Task: estimate the PBEsol+DMFT result for SrCuO2 [Cmmm].
Answer: Sommerfeld constant 2.804 mJ/(mol K²)